| formula | space group | method | result |
|---|---|---|---|
| GePdSb | P21/c, No. 14 | r2SCAN+rVV10 | unit cell volume (Z = 4) 242.5 Å³ |
| BrClNY2 | P3m1, No. 156 | r2SCAN+rVV10 | unit cell volume 106.6 Å³; number of atoms in the cell 5 |
| CHfNNb | R3m, No. 160 | MACE-MPA-0 (machine-learned potential) | unit cell volume (hexagonal axes, 12 atoms) 138.3 Å³ |
| zircon-type LuO4P | I41/amd, No. 141 | r²SCAN | unit cell volume (24 atoms) 275.0 Å³ |